## LuHSe (space group P-6m2), carriers: holes
PBEsol, with HSE06's band energies results
acoustic phonons' share of the holes' resistance, to the nearest 5%: 0.0 %
holes' density-of-states mass on HSE06's bands: 0.31 mₑ